Computed values

Hf2TiSiO8 in P2/m, at 6 GPa by r2SCAN meta-GGA => orientationally averaged effective hole mass (harmonic average) 1.813 m_0